Simulation summary

We ran DFT (r2SCAN) on NaAgRuF₆ (space group P3̄1c, no. 163) and found that its Vzz at the Na nucleus is 0.57 ×10²¹ V/m², its Na-site field-gradient asymmetry parameter is 0.01, its magnitude of the Na quadrupole coupling constant is 1.43 MHz, its highest nuclear quadrupole resonance frequency of sodium is 0.713 MHz, its Vzz at the Ag nucleus is -2.52 ×10²¹ V/m² and its Ag-site field-gradient asymmetry parameter is 0.64.

When NdBr₂F (space group R3m, no. 160) is calculated with r2SCAN+rVV10, the Vzz at the F nucleus is -5.70 ×10²¹ V/m² and the F-site field-gradient asymmetry parameter is 0.00.

When Y₄Ge₂SeS (space group P2/m, no. 10) is calculated with DFT (r2SCAN), the Vzz at the Se nucleus is -3.41 ×10²¹ V/m², the Se-site field-gradient asymmetry parameter is 0.26, the Vzz at the S nucleus is -1.44 ×10²¹ V/m², the S-site field-gradient asymmetry parameter is 0.24, the magnitude of the S quadrupole coupling constant is 2.42 MHz and the highest nuclear quadrupole resonance frequency of sulfur is 1.22 MHz.

When C₁₀H₁₄CuN₂O₇S₂ (space group P1̄, no. 2) is calculated with r2SCAN+rVV10, the Vzz at the Cu nucleus is -10.4 ×10²¹ V/m², the Cu-site field-gradient asymmetry parameter is 0.21, the magnitude of the Cu quadrupole coupling constant is 55.1 MHz and the highest nuclear quadrupole resonance frequency of copper is 27.7 MHz.

We ran DFT (r2SCAN) on chalcopyrite GaAlP₂ and found that its Vzz at the Ga nucleus is -0.03 ×10²¹ V/m², its Ga-site field-gradient asymmetry parameter is 0.00, its magnitude of the Ga quadrupole coupling constant is 0.123 MHz, its highest nuclear quadrupole resonance frequency of gallium is 0.062 MHz, its Vzz at the Al nucleus is 0.008 ×10²¹ V/m² and its Al-site field-gradient asymmetry parameter is 0.00.

We ran DFT (r2SCAN) on ThTa₂O₇ (space group C2/m, no. 12) and found that its Vzz at the Th nucleus is 38.3 ×10²¹ V/m², its Th-site field-gradient asymmetry parameter is 0.64, its magnitude of the Th quadrupole coupling constant is 2880 MHz and its highest nuclear quadrupole resonance frequency of thorium is 808 MHz.

We ran r2SCAN+U on Mn₂(HPO₃)F₂ (space group Pnma, no. 62) and found that its Vzz at the Mn nucleus is 0.81 ×10²¹ V/m², its Mn-site field-gradient asymmetry parameter is 0.84, its magnitude of the Mn quadrupole coupling constant is 6.45 MHz, its highest nuclear quadrupole resonance frequency of manganese is 1.75 MHz, its Vzz at the H nucleus is 1.75 ×10²¹ V/m² and its H-site field-gradient asymmetry parameter is 0.01.

We ran DFT (r2SCAN) on Ni₃As₂Se₂ (space group C2/m, no. 12) and found that its Vzz at the As nucleus is 7.66 ×10²¹ V/m², its As-site field-gradient asymmetry parameter is 0.60, its magnitude of the As quadrupole coupling constant is 57.6 MHz, its highest nuclear quadrupole resonance frequency of arsenic is 30.5 MHz, its Vzz at the Se nucleus is -15.0 ×10²¹ V/m² and its Se-site field-gradient asymmetry parameter is 0.37.

We ran DFT (r2SCAN) on La₂Mn₂Ni₁₅ (space group R3̄m, no. 166) and found that its Vzz at the La nucleus is 9.19 ×10²¹ V/m², its La-site field-gradient asymmetry parameter is 0.00, its magnitude of the La quadrupole coupling constant is 45.8 MHz, its highest nuclear quadrupole resonance frequency of lanthanum is 9.81 MHz, its Vzz at the Mn nucleus is 4.67 ×10²¹ V/m² and its Mn-site field-gradient asymmetry parameter is 0.00.

When monoclinic Cu₂SiS₃ (space group Cc, no. 9) is calculated with DFT (r2SCAN), the Vzz at the Si nucleus is -3.76 ×10²¹ V/m² and the Si-site field-gradient asymmetry parameter is 0.45.

We ran DFT (r2SCAN) on MoRh₂Pd (space group Pmmn, no. 59) and found that its Vzz at the Mo nucleus is 2.41 ×10²¹ V/m², its Mo-site field-gradient asymmetry parameter is 0.30, its magnitude of the Mo quadrupole coupling constant is 1.28 MHz, its highest nuclear quadrupole resonance frequency of molybdenum is 0.378 MHz, its Vzz at the Rh nucleus is -1.91 ×10²¹ V/m² and its Rh-site field-gradient asymmetry parameter is 0.74.

We ran r2SCAN+U+rVV10 on CsTlMnCl₄ (space group P2₁/m, no. 11) and found that its Vzz at the Mn nucleus is 1.15 ×10²¹ V/m², its Mn-site field-gradient asymmetry parameter is 0.76, its magnitude of the Mn quadrupole coupling constant is 9.15 MHz and its highest nuclear quadrupole resonance frequency of manganese is 2.52 MHz.

We ran DFT (r2SCAN) on TlVO₂(SO₄)·3H₂O (space group P2₁, no. 4) and found that its Vzz at the Tl nucleus is -4.53 ×10²¹ V/m², its Tl-site field-gradient asymmetry parameter is 0.92, its Vzz at the V nucleus is -7.37 ×10²¹ V/m², its V-site field-gradient asymmetry parameter is 0.97, its magnitude of the V quadrupole coupling constant is 9.27 MHz and its highest nuclear quadrupole resonance frequency of vanadium is 1.79 MHz.

When Ta₅VSb₂ (space group P4̄m2, no. 115) is calculated with DFT (r2SCAN), the Vzz at the V nucleus is -3.85 ×10²¹ V/m², the V-site field-gradient asymmetry parameter is 0.00, the magnitude of the V quadrupole coupling constant is 4.84 MHz, the highest nuclear quadrupole resonance frequency of vanadium is 1.04 MHz, the Vzz at the Sb nucleus is 2.19 ×10²¹ V/m² and the Sb-site field-gradient asymmetry parameter is 0.94.

When Y₃ZnGa (space group Cmcm, no. 63) is calculated with DFT (r2SCAN), the Vzz at the Ga nucleus is -1.02 ×10²¹ V/m², the magnitude of the Ga quadrupole coupling constant is 4.20 MHz and the highest nuclear quadrupole resonance frequency of gallium is 2.10 MHz.

When Y3Mg3RhCuGa (space group P-6) is calculated with DFT (r2SCAN), the Vzz at the Rh nucleus is 11.0 ×10²¹ V/m², the Rh-site field-gradient asymmetry parameter is 0.00, the Vzz at the Cu nucleus is 1.82 ×10²¹ V/m², the Cu-site field-gradient asymmetry parameter is 0.00, the magnitude of the Cu quadrupole coupling constant is 9.70 MHz and the highest nuclear quadrupole resonance frequency of copper is 4.85 MHz.